DFT results

1. orthorhombic CNb₃Sb in No. 63: r²SCAN colour CIELAB (L*) 77, colour CIELAB (a*) -1, colour CIELAB (b*) 1, colour CIELAB (C*) 1